DFT results

[r2SCAN] Sn₃MgBa₂ (Cm, monoclinic): wavelength at the reflectance minimum = 670 nm, dip reflectance = 43 %
[r2SCAN] MoRu3 (Imm2): wavelength at the reflectance minimum = 740 nm, dip reflectance = 66 %
[r2SCAN] Al₄GaZn₃Ba₂ (P4̄m2, tetragonal): wavelength at the reflectance minimum = 530 nm, dip reflectance = 53 %
[r2SCAN] Ir₆HfSc₅ (Immm, orthorhombic): wavelength at the reflectance minimum = 420 nm, dip reflectance = 31 %
[r2SCAN] Cu₄Y₂GeSi₃ (P4̄m2, tetragonal): wavelength at the reflectance minimum = 650 nm, dip reflectance = 47 %
[r2SCAN] AlRu₂Si (P4/mmm, tetragonal): wavelength at the reflectance minimum = 680 nm, dip reflectance = 17 %
[r2SCAN] ZrCr2Al4 (I4/mmm): wavelength at the reflectance minimum = 520 nm, dip reflectance = 43 %
[r2SCAN] CrMo₂Ge (P4₂/mmc, tetragonal): wavelength at the reflectance minimum = 430 nm, dip reflectance = 53 %
[r²SCAN+U] UBa₆O₈ (Fm3̄m, cubic): wavelength at the reflectance minimum = 620 nm, dip reflectance = 4 %
[r2SCAN] GaAg (Pmmn, orthorhombic): wavelength at the reflectance minimum = 490 nm, dip reflectance = 73 %
[r2SCAN] Zn₅AuAg₄ (P4/mmm, tetragonal): wavelength at the reflectance minimum = 530 nm, dip reflectance = 57 %
[r2SCAN] AlMoHf₂ (P4/mmm, tetragonal): wavelength at the reflectance minimum = 600 nm, dip reflectance = 48 %
[r2SCAN] ZnNi₄Sr₂Sb₃ (P4̄m2, tetragonal): wavelength at the reflectance minimum = 410 nm, dip reflectance = 29 %
[r²SCAN+rVV10] Bi₂Cd (I4/mmm, tetragonal): wavelength at the reflectance minimum = 430 nm, dip reflectance = 49 %
[r2SCAN] AgPt₂Y₂ (P4/mbm, tetragonal): wavelength at the reflectance minimum = 530 nm, dip reflectance = 43 %
[r²SCAN+rVV10] La5BiTe4 (I4/mmm): wavelength at the reflectance minimum = 720 nm, dip reflectance = 21 %
[r2SCAN] Ca2Cu4SnSb3 (P-4m2): wavelength at the reflectance minimum = 650 nm, dip reflectance = 38 %
[r2SCAN] AlZnZr₄N₂ (P6̄m2, hexagonal): wavelength at the reflectance minimum = 600 nm, dip reflectance = 49 %
[r2SCAN] Zr₇Sc (Fm3̄m, cubic): wavelength at the reflectance minimum = 460 nm, dip reflectance = 50 %
[r2SCAN] PdRh₂RuLa₆ (R3, rhombohedral): wavelength at the reflectance minimum = 470 nm, dip reflectance = 49 %
[r2SCAN] CoTaLa (P4/nmm, tetragonal): wavelength at the reflectance minimum = 530 nm, dip reflectance = 51 %
[r²SCAN+rVV10] AuHgTlTe₂ (P2/c, monoclinic): wavelength at the reflectance minimum = 580 nm, dip reflectance = 40 %
[r2SCAN] TiPdCuSn (F-43m): wavelength at the reflectance minimum = 520 nm, dip reflectance = 35 %
[r2SCAN] CsCl-type TlCa: wavelength at the reflectance minimum = 460 nm, dip reflectance = 43 %
[r2SCAN] Al₃PdIr₂Hf₃ (P6̄2m, hexagonal): wavelength at the reflectance minimum = 550 nm, dip reflectance = 48 %
[r2SCAN] Sc4TiCu5 (P4/mmm): wavelength at the reflectance minimum = 460 nm, dip reflectance = 32 %
[r2SCAN] Sn₂AuAg₅ (Pbam, orthorhombic): wavelength at the reflectance minimum = 490 nm, dip reflectance = 63 %
[r2SCAN] In₃Mg₂Ca₃ (Immm, orthorhombic): wavelength at the reflectance minimum = 720 nm, dip reflectance = 60 %
[r2SCAN] PtPd₃Ba₂As₄ (P4̄m2, tetragonal): wavelength at the reflectance minimum = 480 nm, dip reflectance = 25 %
[r2SCAN] Al₄CdPd₅ (P4/mmm, tetragonal): wavelength at the reflectance minimum = 450 nm, dip reflectance = 22 %
[r2SCAN] Ga₈PdZr₂ (P4/mmm, tetragonal): wavelength at the reflectance minimum = 530 nm, dip reflectance = 56 %
[r2SCAN] ZnAgCu (P4/nmm, tetragonal): wavelength at the reflectance minimum = 420 nm, dip reflectance = 29 %